composition & method & unit cell volume [Å³] \\
\hline
Hf3SnC2 (P63/mmc, 12 atoms per cell) & experiment & 187.2 \\
AlB2 (hexagonal, P6/mmm, 3 atoms per cell) & experiment & 25.39 \\